Calculations on antisite magnesium on the tin sublattice (Mg_Sn) in SnMg2SiAs4 (I-4) with HSE (remark: further charges may be stable) yield a transition level above valence band (-1/-2) of 0.69 eV and a transition level below conduction band (-1/-2) of 1.20 eV. With HSE, we obtain for antisite tellurium on the cadmium sublattice (Te_Cd) in magnesium cadmium telluride (MgCd7Te8) (F-43m) (on the 4b lattice site at 0.5, 0.5, 0.5) (remark: further charges may be stable) a transition level above valence band (+2/+1) of 0.25 eV, a transition level below conduction band (+2/+1) of 1.51 eV, a transition level above valence band (+1/0) of 0.57 eV, a transition level below conduction band (+1/0) of 1.19 eV, a transition level above valence band (0/-2) of 1.53 eV and a transition level below conduction band (0/-2) of 0.23 eV. With DD-RSH-CAM, we obtain for a vacant bromine site (Va_Br) in tungsten oxytetrabromide (I4) (remark: further charges may be stable) a transition level above valence band (+1/0) of 1.87 eV and a transition level below conduction band (+1/0) of 0.40 eV. Calculations on O on P's site in chalcopyrite CdGeP2 (I-42d) with HSE (remark: further charges may be stable) yield a transition level above valence band (+1/-1) of 0.95 eV and a transition level below conduction band (+1/-1) of 0.72 eV. With DD-RSH-CAM, we obtain for a chromium atom occupying an antimony lattice site (Cr_Sb) in rhombohedral antimony triiodide a transition level above valence band (0/-1) of 0.74 eV and a transition level below conduction band (0/-1) of 2.19 eV. Calculations on the palladium self-interstitial (Pd_i) in lanthanum palladium oxide (La2Pd2O5) (P4_2/m) with HSE (remark: further charges may be stable) yield a transition level above valence band (+3/+2) of 0.13 eV, a transition level below conduction band (+3/+2) of 2.75 eV, a transition level above valence band (+2/+1) of 0.80 eV, a transition level below conduction band (+2/+1) of 2.07 eV, a transition level above valence band (+1/0) of 2.14 eV and a transition level below conduction band (+1/0) of 0.73 eV. With r²SCAN with HSE06 band edges, we obtain for Mg on Ga's site in stannite CuZn2GaSe4 (I-42m) a transition level above valence band (0/-1) of 0.06 eV and a transition level below conduction band (0/-1) of 1.74 eV. Calculations on nitrogen at an interstitial site (N_i) in glassy Al2MgO4 (average over sites) with HSE (remark: this method failed its lab check; a learned potential made the glass) yield a transition level above valence band (-2/-3) of 3.12 eV, a transition level below conduction band (-2/-3) of 2.06 eV, a transition level above valence band (+1/-1) of 2.35 eV, a transition level below conduction band (+1/-1) of 2.82 eV, a transition level above valence band (0/-2) of 2.93 eV and a transition level below conduction band (0/-2) of 2.24 eV. With HSE, we obtain for Mg on Zn's site next to Sn on Zn's site in wurtzite ZnO (P63mc) (remark: at or just beyond a band edge in HSE06) a transition level above valence band (+1/0) of 2.59 eV and a transition level below conduction band (+1/0) of -0.06 eV. Calculations on antisite silicon on the tin sublattice (Si_Sn) in SnSrSi3O9 (P-6c2) with DD-RSH-CAM yield a transition level above valence band (+1/0) of 2.21 eV and a transition level below conduction band (+1/0) of 6.09 eV. Calculations on a vacant tin site (Va_Sn) in SnMg2SiP4 (I-4) with r²SCAN with HSE06 band edges (remark: further charges may be stable) yield a transition level above valence band (+2/+1) of 1.00 eV, a transition level below conduction band (+2/+1) of 1.34 eV, a transition level above valence band (+1/0) of 1.09 eV, a transition level below conduction band (+1/0) of 1.25 eV, a transition level above valence band (0/-3) of 2.08 eV and a transition level below conduction band (0/-3) of 0.26 eV. Calculations on a vacant fluorine site (Va_F) in Sn2Na3ClF6 (R-3c) with r²SCAN with HSE06 band edges yield a transition level above valence band (+1/0) of 2.47 eV and a transition level below conduction band (+1/0) of 1.77 eV.